Calculated properties

Formula  Space group  System  Functional  Result
magnesium telluride  #136  -  HSEsol  net spin moment 0.00 Bohr magnetons per atom
CaPb3  #221  constrained to the LaPb3 lattice  PBE  average DOS within approximately ±0.2 eV of the Fermi level 0.387 states/eV per atom
Y3Be2Si4  #189  -  r2SCAN  bandwidth of hyperbolic dispersion 0.00 eV; CIE 1976 a,b chroma 11; L* value 80; a* -7; CIELAB yellow-blue coordinate b* 9; minimum plasma energy over polarizations 3.34 eV
CoFeMoO6  #102  -  r²SCAN+rVV10  net spin moment 0.00 Bohr magnetons per atom